First-principles data

formula & space group & functional & remark & formation enthalpy [eV atom⁻¹] & experimental value \\
\hline
orthorhombic CsAgNiF$_{5}$ & #74 & r²SCAN+U & - & -2.14 & - \\
MgAu5P & P4/mmm & DFT-PBEsol & - & -0.15 & - \\
orthorhombic Pt$_{3}$Cu$_{4}$Zn & #47 & DFT (r2SCAN) & - & -0.27 & - \\
CaLaGaGeTe2 & R-3m & DFT (r2SCAN) & - & -1.16 & - \\
monoclinic Ta$_{2}$PdSe$_{2}$S$_{4}$ & #12 & r²SCAN+rVV10 & - & -0.91 & - \\
AcCuTeSe & P21/c & r²SCAN+rVV10 & - & -1.43 & - \\
Ca3Pd9GeB2 & P-3m1 & DFT (r2SCAN) & - & -0.61 & - \\
monoclinic PdCuGe & #12 & DFT (r2SCAN) & - & -0.20 & - \\
titanium tin carbide MAX phase & #194 & r²SCAN+rVV10, corrected for spin-orbit coupling & - & -0.84 & - \\
LaCuTeS & P21/c & DFT (r2SCAN) & - & -1.51 & - \\
orthorhombic LiH$_{6}$I & #71 & r²SCAN+rVV10 & - & -0.28 & - \\
CrNiF6 & R-3 & r²SCAN+rVV10 & - & -2.61 & - \\
rhombohedral Hg$_{5}$S$_{3}$SeTe & #160 & optPBE-vdW & doubtful: it includes the strain energy of another functional's geometry & -0.09 & - \\
Ge3SiC4 & Pm & DFT (r2SCAN) & - & 0.82 & - \\
cubic Cr$_{23}$C$_{6}$ & #225 & LAK & - & 0.21 & formation enthalpy = -87.2 kcal/mol (298 K) \\
rhombohedral DyCoH$_{6}$ & #166 & DFT (r2SCAN) & - & -0.41 & - \\